Computed values

As1 S4 Sc4 in I4/m, tetragonal
functional: r²SCAN
volume of the conventional unit cell: 364.1 Å³
number of formula units Z: 2

TmNi2B2C (thulium nickel borocarbide) in I4/mmm, tetragonal
functional: BEEF-vdW
cell volume V: 129.4 Å³
number of formula units Z: 2

Ba1 O3 Ta1 in P63/mmc, hexagonal
functional: PBEsol
cell volume V (20 atoms): 287.9 Å³

Al2 In3 N7 Sc2 in R3m, rhombohedral
functional: r²SCAN
unit cell volume (hexagonal axes): 465.2 Å³
number of formula units Z: 3
volume per atom: 11.08 Å³

Al3 Ge2 O14 Sb1 Sr3 in P321, trigonal
functional: r²SCAN
cell volume (23 atoms): 302.2 Å³
volume per atom: 13.14 Å³

I1 Sb1 W1 in P-6m2, hexagonal
functional: rev-vdW-DF2
unit-cell volume: 144.6 Å³
number of atoms in the cell: 6

Hf3 Sb2 in R-3m, rhombohedral
functional: MACE-MPA-0 (machine-learned potential)
cell volume V (hexagonal axes): 725.2 Å³
number of formula units Z: 6

ordered Ge0.375Sn0.375Si0.25 in Cm, monoclinic
functional: r²SCAN
unit cell volume: 419.8 Å³
number of atoms in the cell: 16
volume per atom: 26.24 Å³

Li1 Na1 Nb2 O6 in Pmm2, orthorhombic
functional: MACE-MPA-0 (machine-learned potential)
cell volume V: 134.2 Å³
number of formula units Z: 1

MnCuAs (copper manganese arsenide) in P-62m, hexagonal
functional: r²SCAN
cell volume (Z = 3): 136.3 Å³

Al4 Rh1 Ru2 in R-3m, rhombohedral
functional: PBEsol
unit cell volume (hexagonal axes): 305.8 Å³
number of formula units Z: 3

Ge1 Si1 Ti1 in F222, orthorhombic
functional: SevenNet-l3i5 (machine-learned potential)
cell volume V: 360.8 Å³
number of atoms in the cell: 24

ilmenite-type magnesium metastannate in R-3, rhombohedral
functional: SevenNet-l3i5 (machine-learned potential)
unit-cell volume (hexagonal axes): 352.2 Å³
number of atoms in the cell: 30

paraelectric antimony sulphoiodide
functional: MS2
conventional cell volume (Z = 4): 376.6 Å³

Mo1 N2 Nb1 in P-6m2, hexagonal
functional: LDA
unit-cell volume (8 atoms): 79.32 Å³

B21 W5 in P63/m, hexagonal
functional: r²SCAN
unit cell volume: 442.0 Å³
number of formula units Z: 2
volume per atom: 8.500 Å³

C3 Mo1 Nb1 Zr2 in R3m, rhombohedral
functional: r²SCAN
volume of the unit cell (hexagonal axes): 275.7 Å³
number of formula units Z: 3

Co3 Cu1 in P-6m2, hexagonal
functional: PBEsol
unit cell volume (4 atoms): 42.37 Å³
volume per atom: 10.59 Å³

Al1 Ga1 In2 O6 in R3, rhombohedral
functional: vdW-DF-cx
cell volume (hexagonal axes): 325.4 Å³
number of formula units Z: 3

Co2 Fe1 N1 Pt1 in P4/mmm, tetragonal
functional: PBEsol
volume of the conventional unit cell: 53.39 Å³
number of atoms in the cell: 5
volume per atom: 10.68 Å³

As4 In7 N2 P1 in Imm2, orthorhombic
functional: PBEsol
unit cell volume: 659.6 Å³
number of formula units Z: 2

AcGaSe3 in C2/m
functional: r2SCAN+rVV10
volume of the conventional unit cell (20 atoms): 555.8 Å³

chalcopyrite magnesium germanium diarsenide
functional: PET-OMAD-S (machine-learned potential)
cell volume (16 atoms): 394.2 Å³

Al2 Ga4 O7 in Cmc21, orthorhombic
functional: HSE06
unit cell volume (52 atoms): 727.5 Å³
volume per atom: 13.99 Å³

C3 Ca1 Cd2 N6 in C2/m, monoclinic
functional: PET-OMAD-S (machine-learned potential)
unit cell volume (Z = 2): 321.6 Å³
volume per atom: 13.40 Å³

Ca1 Co5 Mn2 in P-3m1, trigonal
functional: r²SCAN
cell volume (24 atoms): 373.7 Å³
volume per atom: 15.57 Å³

Cu1 Mg2 O3 in Immm, orthorhombic
functional: BLYP
remark: doubtful
cell volume V (12 atoms): 120.4 Å³
volume per atom: 10.03 Å³

Ge2 Hf3 in P4/mbm, tetragonal
functional: PBE
unit cell volume (Z = 2): 190.7 Å³
volume per atom: 19.07 Å³

hcp elemental iron in P63/mmc, hexagonal
functional: PBEsol
unit cell volume (2 atoms): 19.58 Å³
volume per atom: 9.790 Å³

Sc2Ni4Pt4ZnAu in Pmm2
functional: PBEsol
unit-cell volume (12 atoms): 174.5 Å³

ordered Si0.5Sn0.5 in R3m, rhombohedral
functional: PBE
unit cell volume (hexagonal axes, 30 atoms): 838.1 Å³

Al3 Ga1 P3 Sb1 in R3m, rhombohedral
functional: r²SCAN
cell volume V (hexagonal axes): 539.5 Å³
number of formula units Z: 3
volume per atom: 22.48 Å³